Compound	Method	Dopant freeze-out temperature [K]
InP containing 1×10¹³ Cd atoms/cm³ and strained by +0.5%	effective-mass theory with HSE06 parameters and dopant level, in ionisation statistics	47.3